[DFT (r2SCAN)] Ba2Mg(BO3)2 (R-3m): net magnetic moment μ = 0.00 μ_B/atom
[evGW@r2SCAN] Li3SbSe3S (Cm): calculated band gap Eg = 3.77 eV
[r2SCAN+rVV10] InGeS (P-3m1): calculated band gap Eg = 0.78 eV
[DFT (r2SCAN)] Pt5La6 (C2/m): density of states at the Fermi energy = 0.76 per eV per atom